Calculated properties

| crystal | space group | system | theory | mean separation between nearest-neighbor silicon and oxygen atoms [Å] | mean separation between nearest-neighbor germanium and oxygen atoms [Å] |
|---|---|---|---|---|---|
| SrSi0.625Ge0.375O3 | C2/c | random alloy | r²SCAN | 1.63 | 1.75 |